First-principles data

| formula | space group | system | theory | result |
|---|---|---|---|---|
| Ni4Be2Zn | I4mm | - | r2SCAN meta-GGA | V/N 9.7 A^3/atom |
| Au7Ga | Fm-3m | - | r²SCAN+SOC | calculated bandgap 0.00 eV |
| ordered Bi2Te2.5Se0.5 | C2/m | (201) facet, a half layer of Se termination above Te | r²SCAN+rVV10 | directionally averaged tensile surface stress 0.2 N/m |
| Cu2MgSiTe3S | Cm | fluorine dopant on a sulfur site | r²SCAN+rVV10 with HSE06 band edges | (+/−) defect level above the top of the valence band 0.79 eV; (+/−) defect level below the bottom of the conduction band 0.93 eV |